Calculated properties

## GaAlB3N5 (R3m), under 20 GPa
HSE06 results
calculated electronic band gap: 3.40 eV

## Ta2Nb2CN (P3m1), (11-20)-plane biaxial strain: +2%, cell clamped out of plane
HSE06 results
calculated electronic band gap: 0.00 eV

## BiPCl (C2/m)
r2SCAN+rVV10 results
calculated electronic band gap: 0.73 eV

## Zn2GeO4 (I-42d)
HSE06 results
calculated electronic band gap: 3.89 eV
experiment: Zn2GeO4 (R-3): band gap 4.68 eV